Calculated properties

With DFT (r2SCAN), we obtain for NaGa4 [I4/mmm] a net magnetisation of 0.00 μB per formula unit.

Calculations on MgP₄Si₂Zn [C2] with DFT (r2SCAN) yield a net magnetisation of 0.00 μB per formula unit.

With DFT (LDA), we obtain for FeGeO₃ [Pmma] (remark: other calculations of this phase find no net moment) a net magnetisation of 4.00 μB per formula unit.

Calculations on TaIrSi [Pnma] with DFT (r2SCAN) yield a net magnetisation of 0.00 μB per formula unit.